lithium vanadium fluorophosphate (space group No. 2) | r²SCAN+U | square root of the a-axis mean-square displacement of Li at 298 K 0.123 Å | rms displacement u_rms of Li along [010] at T = 298 K 0.115 Å | rms displacement of Li along c at 298 K 0.177 Å | square root of the a-axis mean-square displacement of V at 298 K 0.068 Å | rms displacement u_rms of V along [010] at T = 298 K 0.062 Å | rms displacement of V along c at 298 K 0.066 Å
NiV(BO3)2 (space group No. 2) | r²SCAN+U | number of 3d electrons per nickel atom in filled states 8.2 | centroid of the occupied Ni 3d PDOS (E_VBM = 0) -2.88 eV | number of 3d electrons per vanadium atom in filled states 2.9 | centroid of the occupied V 3d PDOS (E_VBM = 0) -3.29 eV | number of 2p electrons per boron atom in filled states 1.0 | centroid of the occupied B 2p PDOS (E_VBM = 0) -5.70 eV